Computed values

1. Ta2C(01-11)/NaMgF3(001): r2SCAN+rVV10 (remark: this method failed a lab check: work of separation) W_sep 0.98 J/m²
2. monoclinic TaBiBa2O6, +1.5% uniaxial deformation along [001]: TASK optical absorption threshold at 10 per micron 4.290 eV, reflectance at 589 nm 13.61 %, n(589 nm) 2.169, optical constant k at λ = 589 nm 0.000, n(193 nm) 2.548, optical constant k at λ = 193 nm 1.355
3. Sc2NiAl8 (space group P4/mmm): r2SCAN C11 218 GPa, C12 33.6 GPa, C13 49.5 GPa, C33 209 GPa, C44 74.3 GPa, C66 72.0 GPa
4. Al2Rh3V (space group #123): r2SCAN + SOC m_orb(V) for M ∥ [1 −1 0] -0.005 μ_B, m_orb(V) for M ∥ [110] -0.008 μ_B
5. TaIn3S4 (space group #217): PBEsol ν_VRH 0.388
6. Pt2AuCu (space group P4/mmm): rev-vdW-DF2 DOS near EF (about ±0.2 eV) 0.962 states/eV per atom, Fermi velocity averaged over the Fermi surface 4.066 10⁵ m/s
7. C13H12Cl2N4OPb (space group #2): r2SCAN+rVV10 incompressibility 20 GPa
8. Sn3Y8Te4S (space group #166): r2SCAN+rVV10 interband contribution to ε2 at 0.5 eV 5.3, interband contribution to ε2 at 0.75 eV 5.8, interband contribution to ε2 at 1 eV 7.3, interband contribution to ε2 at 1.25 eV 9.4, interband contribution to ε2 at 1.5 eV 10, interband contribution to ε2 at 2 eV 9.3
9. Cu2GaAlSe4 (space group I-4), (101) surface, ending in Se over Ga, Se and Al, from the bulk band edges: HSE06 surface ionisation energy 5.79 eV
10. Sc3Ba4O10 (space group #139), (101) face, terminated by ScO over O, ScO, O and Ba: r2SCAN electron work function 4.83 eV
11. K2RbNbO4 (space group I-4): LDA computed band-gap energy 3.29 eV
12. Zn16RuY2 (space group #160): r2SCAN interband contribution to ε2 at 3 eV 15, interband contribution to ε2 at 5 eV 8.3
13. Ga2Cr2SeS5 (space group #8), FM: PBEsol+SOC magnetic moment 0.60 μB/atom
14. InZn2Sc (space group #38): r2SCAN energy width ΔE of the hyperbolic window 0.00 eV, average imaginary part of the interband relative permittivity (800–2500 nm) 37
15. Ga2NiSe4 (space group #164): r2SCAN+rVV10 incompressibility 40 GPa
16. KVBr6 (space group C2/m): r2SCAN (remark: doubtful) average electron effective mass 2.08 m0